Simulation summary

Within HSE06, TiNbCo4 [F-43m] (1 + 1 superlattice) (remark: doubtful) is found to have a magnetic moment of 0.66 μB per atom. C6H5Cl2NO [P21/c] was studied in r²SCAN+rVV10, where its formation energy equals -0.27 eV per atom. Within r2SCAN, La5Ge2Bi [I4/mcm] is found to have a bulk modulus of 48 GPa. Within r2SCAN, Sc4Co3Ag [P4/mmm] is found to have a magnetic moment of 0.00 μB per atom. YPt2Cu [P4/mmm] was studied in r2SCAN, where its field gradient Vzz (Y) equals -4.24 ×10²¹ V/m², its field gradient's asymmetry (Y) equals 0.00, its field gradient Vzz (Cu) equals -3.29 ×10²¹ V/m², its field gradient's asymmetry (Cu) equals 0.00, its quadrupole coupling size (Cu) equals 17.5 MHz and its highest NQR line (Cu) equals 8.76 MHz. Within PBEsol+D3(BJ), the P_{Sb} defect in La2CuSbS5 [Ima2] (1 of 4 replaced) (remark: doubtful: it includes the strain energy of another functional's geometry) is found to have a substitution energy of 0.64 eV. Within r²SCAN + SOC, free holes in Ca4GeN4 [P21/c] is found to have a Seebeck coefficient at 900 K (doping 1e+18 per cm³) of 823 μV/K, a Seebeck coefficient at 900 K (doping 1e+19 per cm³) of 625 μV/K, a Seebeck coefficient at 900 K (doping 1e+20 per cm³) of 427 μV/K and a Seebeck coefficient at 900 K (doping 1e+21 per cm³) of 232 μV/K. Within MS0, CrAg5 [Cmmm] is found to have a formation energy of 0.11 eV per atom. Within r2SCAN, YScPd14 [P4/mmm] is found to have a mean Bader basin volume (Y) of 12.6 Å³, a mean Bader basin volume (Sc) of 9.9 Å³ and a mean Bader basin volume (Pd) of 16.3 Å³. Within r2SCAN, Zr2VRe [R-3m] is found to have a formation energy of -0.21 eV per atom. MnAl6Sn2 [P-62m] was studied in WC, where its density of states within about 0.2 eV of the Fermi level equals 0.297 states/eV per atom, its spin polarisation near the Fermi level equals 1.65 % and its largest spin moment on one atom equals 0.626 μB. Within r²SCAN + SOC, free holes in ThNI [P4/nmm] is found to have a Seebeck coefficient at 600 K (doping 1e+18 per cm³) of 596 μV/K, a Seebeck coefficient at 600 K (doping 1e+19 per cm³) of 401 μV/K, a Seebeck coefficient at 600 K (doping 1e+20 per cm³) of 237 μV/K and a Seebeck coefficient at 600 K (doping 1e+21 per cm³) of 157 μV/K. V3S2 [I4/mmm] (under 6 GPa pressure) was studied in optB88-vdW, where its lowest optical phonon at the zone centre (negative if imaginary) equals 100.4 cm⁻¹. C13H7Cl3O3 [P-1] was studied in r2SCAN, where its r2SCAN gap without the coupling equals 2.46 eV. Ca2MgPt4Ge3 [P-4m2] was studied in r2SCAN, where its electrons per atom (filled shells, Pt 5d) equals 9.1, its band centre from the Fermi level (filled shells, Pt 5d) equals -3.81 eV, its electrons per atom (filled shells, Ge 4s) equals 1.6, its band centre from the Fermi level (filled shells, Ge 4s) equals -9.28 eV, its electrons per atom (filled shells, Ge 4p) equals 3.2 and its band centre from the Fermi level (filled shells, Ge 4p) equals -3.86 eV. Within r2SCAN, Y6Ag5Zn [Cmmm] is found to have a width of hyperbolic range of 0.00 eV and a mean interband ε2 from 800 to 2500 nm of 30. CuGaSi2As4 [I-42m] (temperature: 300) was studied in derived from AMSET without the carriers' screening of phonons (r²SCAN's bands fitted to HSE06's, with spin-orbit coupling), and from the phonons' Boltzmann equation (r²SCAN), where its peak figure of merit with holes at 600 K for the lattice scaled from 300 K equals 0.22. Ba2Au2SbAs [P-6m2] was studied in r²SCAN+rVV10, where its permittivity at 633 nm (ε1) equals 15 and its permittivity at 633 nm (ε2) equals 16. Within r2SCAN, double perovskite Sr2SmSbO6 is found to have a percent change of axes for 1 percent of volume (a) of 0.32, a percent change of axes for 1 percent of volume (b) of 0.33 and a percent change of axes for 1 percent of volume (c) of 0.33. Y2LuCrO [P4/mmm] (under 15 GPa pressure) was studied in r2SCAN (remark: without LO-TO splitting), where its highest zone-center phonon equals 517 cm⁻¹. Within r2SCAN, ScMgAgGa [F-43m] is found to have a states at the Fermi level of 0.33 per eV per atom. La2GeRuO8 [C2] was studied in r2SCAN, where its magnetic moment equals 0.00 μB per atom. MgZrCu [P-62m] was studied in r2SCAN, where its permittivity at 633 nm (ε1) equals -8.6 and its permittivity at 633 nm (ε2) equals 17. Within HSE06, Zn5SSe2Te2 (1 0 0) [I-4m2] (8.2 Å thick film) is found to have a mean distance to the nearest neighbour of 2.445 Å, a distance between the film's outermost nuclei of 6.949 Å and a shortest distance between two atoms of 2.297 Å. Within r²SCAN+rVV10 with HSE06 band edges, the P_{In} defect in In7AlP8 [F-43m] (at (0, 0, 0), Wyckoff 4a) (remark: further charges may be stable) is found to have a zero phonon line (hole capture at charge +1) of 0.98 eV, a relaxation energy (hole capture at charge +1) of 0.24 eV, a mean phonon energy (hole capture at charge +1) of 33 meV, a lower bound on the Huang Rhys factor (hole capture at charge +1) of 7.3, a classical barrier to nonradiative capture (hole capture at charge +1) of 0.58 eV and an emission peak if radiative (hole capture at charge +1) of 0.74 eV. Cs3Pu2Cl9 [R-3c] was studied in r²SCAN+U, where its sizes of spin moments (with spin-orbit coupling, Pu) equals 4.49 μB and its net spin moment (with spin-orbit coupling) equals 9.70 μB per formula unit. Within HSE06, the Se_{P} defect in Ba2In5P5 [Pnma] (4c lattice site at (0.38, 0.25, 0.51) in reduced coordinates) is found to have a transition level above valence band (+1/0) of 0.84 eV and a transition level below conduction band (+1/0) of 0.02 eV. AgCrHfS4 [Imma] was studied in r2SCAN, where its elastic constant (C44) equals 32.9 GPa, its elastic constant (C55) equals 36.5 GPa and its elastic constant (C66) equals 18.9 GPa. A nanosheet of CrOCl (-0.5% in-plane uniaxial strain perpendicular to the shortest lattice vector) was studied in r2SCAN, where its transverse strain in the plane equals 0.079 %. Re2VSe5Te [Cm] was studied in SevenNet-l3i5 (machine-learned potential) (remark: doubtful: it includes the strain energy of another functional's geometry), where its formation energy equals -0.27 eV per atom. Within rev-vdW-DF2, CrAs2Se6 [R3] is found to have a density of states within about 0.2 eV of the Fermi level of 0.517 states/eV per atom, a spin polarisation near the Fermi level of 70.92 % and a largest spin moment on one atom of 2.466 μB. Within PBEsol, Al5N2PAs2 [R3m] is found to have a formation energy of -0.49 eV per atom.